Computed values

## Cu₃AsS₄ (P4̄3m), at 300 K
r2SCAN results
100 × F_cubic/F_harmonic at classical thermal displacements: 25
percentage contribution of four-phonon processes to the scattering of heat-carrying phonons: 14
wave-like tunneling share of κL in percent: 4